Computed values

* MnPdSeS₃ (Cm, #8): rev-vdW-DF2 mean distance between the palladium site and the 6 closest atoms 2.428 angstrom